DFT results

| Formula | Space group | System | Method | Remark | Result |
|---|---|---|---|---|---|
| tetragonal Ta3Nb4 intermetallic | I4/mmm, No. 139 | -1.6% biaxial strain parallel to (001) | HISS+SOC | - | electronic DOS in a window of about ±0.2 eV centered on the Fermi energy 1.115 states/eV per atom; E_strain 6.658 meV/atom; average in-plane stress (tensile positive) -3.740 GPa |
| orthorhombic La3In2 intermetallic | Immm, No. 71 | - | WC | - | electronic DOS in a window of about ±0.2 eV centered on the Fermi energy 0.951 states/eV per atom |
| V4Mo intermetallic | - | (0001)-cut slab, approx. thickness: 9 Å, orientation: {111} (parent cubic basis), substitution: Ti for outermost V | r2SCAN meta-GGA | doubtful | electronic DOS in a window of about ±0.2 eV centered on the Fermi energy 0.891 states/eV per atom; spin polarization around the Fermi energy 14.01 %; largest on-site spin moment 1.171 μ_B |
| orthorhombic RuCu2Pt2Pd4 intermetallic | Imm2, No. 44 | - | DFT-LDA | - | electronic DOS in a window of about ±0.2 eV centered on the Fermi energy 1.354 states/eV per atom |
| tetragonal TiNi3 intermetallic | I4/mmm, No. 139 | (100)-oriented surface, 5.3 Å thin film | r2SCAN meta-GGA | - | electronic DOS in a window of about ±0.2 eV centered on the Fermi energy 0.990 states/eV per atom |
| orthorhombic Sr2Cu3O5 (strontium copper oxide) | Immm, No. 71 | - | r2SCAN meta-GGA | - | electronic DOS in a window of about ±0.2 eV centered on the Fermi energy 0.391 states/eV per atom |
| tetragonal Zr2IrPd3Si4 (zirconium iridium palladium silicide) | P-4m2, No. 115 | using the Zr2IrNi3Si4 cell parameters | DFT (PBEsol) | - | electronic DOS in a window of about ±0.2 eV centered on the Fermi energy 0.348 states/eV per atom |
| 1T-TiSe2 | - | [11-20] axis strained uniaxially by +0.75% | r2SCAN+rVV10 | - | electronic DOS in a window of about ±0.2 eV centered on the Fermi energy 0.229 states/eV per atom; mean Fermi speed 3.207 10⁵ m/s |
| K2NaZnF6 | I4/m | - | DFT-LDA | - | electronic DOS in a window of about ±0.2 eV centered on the Fermi energy 0.860 states/eV per atom |
| hexagonal WRu3Co2 intermetallic | P-6m2, No. 187 | - | HISS | - | electronic DOS in a window of about ±0.2 eV centered on the Fermi energy 0.503 states/eV per atom; spin polarization around the Fermi energy -19.10 %; largest on-site spin moment 2.438 μ_B |
| full-Heusler MnCo2Al | - | - | r2SCAN+SOC | - | electronic DOS in a window of about ±0.2 eV centered on the Fermi energy 0.559 states/eV per atom; largest on-site spin moment 2.945 μ_B; maximum absolute site-resolved orbital moment m_orb 0.012 μ_B |
| Mn4FePtNi4 | P4/m | (110) surface, 4.7 Å film | DFT (PBEsol) | - | electronic DOS in a window of about ±0.2 eV centered on the Fermi energy 0.588 states/eV per atom; spin polarization around the Fermi energy -20.83 %; largest on-site spin moment 3.873 μ_B |
| CoPt3 | P4/nmm | on the lattice of CoMn3 | BEEF-vdW | - | electronic DOS in a window of about ±0.2 eV centered on the Fermi energy 1.083 states/eV per atom; spin polarization around the Fermi energy -4.39 % |
| monoclinic Pd3NiGe4 (palladium nickel germanide) | Pm, No. 6 | - | r2SCAN meta-GGA | - | electronic DOS in a window of about ±0.2 eV centered on the Fermi energy 0.307 states/eV per atom |
| orthorhombic Mo2Al3 intermetallic | Fdd2, No. 43 | - | HSE06 hybrid DFT | - | electronic DOS in a window of about ±0.2 eV centered on the Fermi energy 0.446 states/eV per atom |
| AlGeS2 | R-3m | - | SCAN | - | electronic DOS in a window of about ±0.2 eV centered on the Fermi energy 0.185 states/eV per atom; mean Fermi speed 7.765 10⁵ m/s |
| rhombohedral IrCo2Pt intermetallic | R-3m, No. 166 | (11-20)-oriented surface, 7.9 Å thin film | HSE06 hybrid DFT | - | electronic DOS in a window of about ±0.2 eV centered on the Fermi energy 0.217 states/eV per atom; spin polarization around the Fermi energy 7.85 %; largest on-site spin moment 2.366 μ_B |
| tetragonal CaPtGeSi2 | I4mm, No. 107 | (100)-oriented surface, 12.8 Å thin film | DFT-LDA | - | electronic DOS in a window of about ±0.2 eV centered on the Fermi energy 0.349 states/eV per atom |
| CrB3 | R-3m | - | DFT (PBEsol) | - | electronic DOS in a window of about ±0.2 eV centered on the Fermi energy 0.204 states/eV per atom; shear modulus (VRH average) 177.1 GPa; Hill Young's modulus EH 434.9 GPa; elastic modulus C11 575.5 GPa; elastic modulus C12 163.3 GPa; elastic modulus C13 194.7 GPa |
| cubic VW3 intermetallic | Fm-3m, No. 225 | - | DFT (PBEsol) | - | electronic DOS in a window of about ±0.2 eV centered on the Fermi energy 0.416 states/eV per atom; mean Fermi speed 7.118 10⁵ m/s; orientationally averaged unscreened plasma frequency 7.135 eV; directionally averaged resistivity–mean free path product 8.530 10⁻¹⁶ Ω m² |
| rhombohedral CaRuPb2O6 (calcium ruthenium lead oxide) | R-3, No. 148 | [1-100] axis strained uniaxially by +3% | HSE06 hybrid DFT | - | electronic DOS in a window of about ±0.2 eV centered on the Fermi energy 0.176 states/eV per atom; spin polarization around the Fermi energy 99.78 %; largest on-site spin moment 1.532 μ_B |
| PbVF6 | R-3m | - | DFT (PBEsol) | - | electronic DOS in a window of about ±0.2 eV centered on the Fermi energy 0.865 states/eV per atom; spin polarization around the Fermi energy 100 %; largest on-site spin moment 0.953 μ_B |
| orthorhombic Al2GaP3 (aluminum gallium phosphide) | Immm, No. 71 | - | r2SCAN meta-GGA | - | electronic DOS in a window of about ±0.2 eV centered on the Fermi energy 0.396 states/eV per atom |
| trigonal IrAg2CuAl4 intermetallic | P3m1, No. 156 | [11-20] axis strained uniaxially by +0.8% | rev-vdW-DF2 | - | electronic DOS in a window of about ±0.2 eV centered on the Fermi energy 0.235 states/eV per atom |